DFT results

melt-quenched amorphous Sb–Se (28 at.% Sb and 72 at.% Se); r2SCAN+rVV10; density ρ: 5.002 g/cm³; E: 18.266 GPa; average bond distance: 2.579 Å
L12 Co3Ta, (100) face, terminated by 2 Co over TaCo; r²SCAN; electron work function: 4.30 eV
hexagonal Zn2NiSr2P3 (P63/mmc, No. 194); r²SCAN; density of states at the Fermi level: 0.27 per eV per atom
GdSI, chlorine dopant on a sulfur site (Cl_S) in a sheet, 1 out of 12; HISS; calculated largest E_g near the Fermi energy: 3.707 eV; total magnetization of the cell: 85 μ_B; highest spin magnetic moment among all atomic sites: 7.061 μ_B
monoclinic AgGeO5As (C2/c, No. 15), absolute temperature 300 K; r²SCAN; phonon frequency below which 50% of the heat is carried for a grain size of 100 nm: 89 cm^-1; phonon frequency below which 90% of the heat is carried for a grain size of 100 nm: 330 cm^-1
tetragonal BiZn2Au2 (I4/mmm, No. 139); r²SCAN; DOS at E_F with SOC: 0.40 per eV per atom
orthorhombic PaAgCsS3 (Cmcm, No. 63); r2SCAN+rVV10; Pa spin moment magnitude (with SOC): 0.86 μ_B
rhombohedral ScCuOS (R-3m, No. 166), absolute temperature 300 K; r²SCAN; median mean free path (MFP) of heat-conducting phonons: 13 nm; thermal-conductivity-weighted median phonon group velocity: 2.9 km/s; τ_median of heat-conducting phonons: 4.5 ps
Ba3B6O11F2 (P21), neutral Ba vacancy, site 2a at 0.44 0.15 0.96, Ba-rich; r²SCAN; total moment difference (final − initial): 0.0 μ_B
tetragonal Ga2ZnRh4Fe (P4/mmm, No. 123); r²SCAN; unscreened Drude plasma frequency ħω_p: 4.37 eV; lowest bare plasma energy over all polarisations: 4.08 eV; first (lowest) plasmon energy: 14.50 eV; opaque-surface solar absorptance α_sol: 45 %; T_lum (film thickness 10 nm): 18 %; bandwidth of hyperbolic dispersion: 0.00 eV
tetragonal Ge3Si (P-4m2, No. 115); PBEsol, with HSE06's band energies; weighted hole mobility μ(m*_DOS/m_e)^(3/2): 360 cm²/(V s); basal-plane hole mobility (tetragonal, trigonal or hexagonal crystal): 1900 cm²/(V s)
V3BO6 (Pnma); HSE; calculated E_g (direct): 2.14 eV
R-3m bismuth(0001)/Fd-3m magnesium aluminate (111) Schottky contact; r2SCAN+rVV10 with HSE06 band edges (remark: this method failed a lab check: a barrier's change between two metals on one substrate); E_c − E_F at the interface: 3.59 eV; E_F − E_v at the interface: 3.68 eV
monoclinic potassium gadolinium tungstate (KGdW2O8) (C2/c, No. 15); r²SCAN; E(VB) − E(VB−1) in the spin channel of the valence-band maximum: 0.01 eV
orthorhombic MnAcO2S (Cmcm, No. 63); r²SCAN; T_MFA: 326 K; Curie–Weiss θ: -373 K; bandwidth of spin-wave excitations: 41 meV; spin-wave velocity along the fastest direction: 16 km/s
monoclinic Pd3As2Se4 (C2/c, No. 15); r2SCAN+rVV10; heat of formation: -0.33 eV/atom